DFT results

* zinc blende indium phosphide [F-43m]: B3LYP electronic permittivity 9.81, lowest optical vibration at Γ 288 cm⁻¹, highest vibration at Γ, with the longitudinal shift 332 cm⁻¹ [experimental value: electronic permittivity 9.6 (300 K)]
* NiAs-type magnesium selenide [P6_3/mmc]: r2SCAN electronic permittivity 5.82, ionic permittivity 9.02, refractive index 2.41, birefringence 0.003, reflectance below the gap 0.171, electronic polarisability 6.05 Å³ per formula unit [experimental value: MgSe (halite type, Fm-3m): refractive index 2.48 (at 589 nm); MgSe (rock salt, Fm-3m): electronic permittivity 5.9]
* NaNb3O8 (sodium triniobate) [Ibam]: HSE06 electronic permittivity 5.23, refractive index 2.29, birefringence 0.027, reflectance below the gap 0.153, electronic polarisability 18.7 Å³ per formula unit
* Co3(AsO4)2 (cobalt arsenate) [P2_1/c]: HSE06 electronic permittivity 3.49, refractive index 1.87, birefringence 0.027, reflectance below the gap 0.092, electronic polarisability 16.7 Å³ per formula unit